Calculated properties

HgP$_{2}$ (mercury phosphide) [C2/m] by r2SCAN+rVV10 => DOS at E$_{F}$ with SOC 0.15 per eV per atom
YSc3Ir2 [Pmc21] by r2SCAN => DOS at E$_{F}$ with SOC 0.81 per eV per atom, E$_{coh}$ (SOC) 5.64 eV atom⁻¹
Ba2 O6 Sb1 Sn1 [Fm$\bar{3}$m] by r2SCAN => DOS at E$_{F}$ with SOC 0.08 per eV per atom
ScPt$_{2}$Zn$_{4}$ intermetallic [P4$_{2}$/mnm] by r2SCAN => DOS at E$_{F}$ with SOC 0.38 per eV per atom, E$_{coh}$ (SOC) 3.49 eV atom⁻¹
Hf1 Po1 [P6$_{3}$/mmc] by r2SCAN => DOS at E$_{F}$ with SOC 0.26 per eV per atom
MoFeNiPt intermetallic [I$\bar{4}$m2] by r2SCAN => DOS at E$_{F}$ with SOC 0.72 per eV per atom
K3 O6 Rb2 Te1 [C2/m] by r2SCAN => DOS at E$_{F}$ with SOC 0.80 per eV per atom
Ta$_{6}$Mo$_{2}$Rh intermetallic [C2/m] by r2SCAN => DOS at E$_{F}$ with SOC 0.37 per eV per atom
Y$_{2}$Ir$_{5}$SnSi$_{2}$ (yttrium iridium tin silicide) [P4/mbm] by r2SCAN => DOS at E$_{F}$ with SOC 0.29 per eV per atom
Pd$_{3}$Sn$_{2}$Ge (palladium tin germanide) [P2$_{1}$/m] by r2SCAN => DOS at E$_{F}$ with SOC 0.32 per eV per atom
Sr$_{3}$Ca$_{4}$Sn$_{3}$N$_{2}$ (strontium calcium tin nitride) [Cmmm] by r2SCAN => DOS at E$_{F}$ with SOC 0.11 per eV per atom
CeOs$_{2}$Si$_{2}$ (cerium osmium silicide) [I4/mmm] by r2SCAN => DOS at E$_{F}$ with SOC 0.86 per eV per atom
Sr$_{2}$La$_{4}$Bi$_{3}$N$_{2}$ (strontium lanthanum bismuth nitride) [I4/mmm] by r2SCAN+rVV10 => DOS at E$_{F}$ with SOC 0.30 per eV per atom
Hf2Pd9Au [P4/mmm] by r2SCAN => DOS at E$_{F}$ with SOC 0.32 per eV per atom
Sb4AsTe7 [P-3m1] by r2SCAN+rVV10 => DOS at E$_{F}$ with SOC 0.38 per eV per atom
BiPtSe (bismuth platinum selenide) [P3m1] by r2SCAN => DOS at E$_{F}$ with SOC 0.49 per eV per atom
Sc$_{3}$Zr$_{3}$MnSb$_{2}$ (scandium zirconium manganese antimonide) [P$\bar{6}$2m] by r2SCAN => DOS at E$_{F}$ with SOC 0.90 per eV per atom
Ti$_{2}$NbSb (titanium niobium antimonide) [P4/mmm] by r2SCAN => DOS at E$_{F}$ with SOC 0.70 per eV per atom
Co$_{3}$GaSn$_{5}$ intermetallic [C2/m] by r2SCAN => DOS at E$_{F}$ with SOC 0.23 per eV per atom
Au$_{2}$HfAl intermetallic [Fm$\bar{3}$m] by r2SCAN => DOS at E$_{F}$ with SOC 0.27 per eV per atom
Rh$_{2}$HfAl intermetallic [P4/mmm] by r2SCAN => DOS at E$_{F}$ with SOC 0.40 per eV per atom, E$_{coh}$ (SOC) 6.05 eV atom⁻¹
Ag1 At1 Cd2 O6 [R3] by r2SCAN => DOS at E$_{F}$ with SOC 0.19 per eV per atom
ZrPd$_{5}$Au$_{2}$ intermetallic [Pbam] by r2SCAN => DOS at E$_{F}$ with SOC 0.28 per eV per atom
MgIn14Bi [Amm2] by r2SCAN => DOS at E$_{F}$ with SOC 0.41 per eV per atom
ZrPtAgIn intermetallic [F$\bar{4}$3m] by r2SCAN => DOS at E$_{F}$ with SOC 0.33 per eV per atom
Br1 Cl1 Cr2 Te2 [Pmm2] by r2SCAN+rVV10 => DOS at E$_{F}$ with SOC 0.20 per eV per atom
KAcCu$_{2}$Sb$_{2}$ (potassium actinium copper antimonide) [P$\bar{3}$m1] by r2SCAN+rVV10 => DOS at E$_{F}$ with SOC 0.16 per eV per atom
Ca$_{2}$Ag$_{2}$Sn$_{3}$ intermetallic [Cmcm] by r2SCAN => DOS at E$_{F}$ with SOC 0.35 per eV per atom
Sr3MgIr2O9 [P-3m1] by r2SCAN => DOS at E$_{F}$ with SOC 0.20 per eV per atom
Ca$_{2}$PtSn$_{3}$ intermetallic [Fmmm] by r2SCAN => DOS at E$_{F}$ with SOC 0.36 per eV per atom
Fr$_{3}$Be$_{2}$F$_{8}$ (francium beryllium fluoride) [R$\bar{3}$m] by r2SCAN => DOS at E$_{F}$ with SOC 0.66 per eV per atom
Ba$_{3}$Zn$_{2}$Bi$_{2}$Sb$_{2}$ (barium zinc bismuth antimonide) [C2/m] by r2SCAN+rVV10 => DOS at E$_{F}$ with SOC 0.19 per eV per atom